Simulation summary

[hybrid DFT (HSE06)] LaTi2Ga2 (I4/mmm) (remark: doubtful): formation energy per atom = -0.47 eV atom⁻¹
[DFT (PBEsol)] TaZr2C3 (P4/nmm): formation energy per atom = -0.85 eV atom⁻¹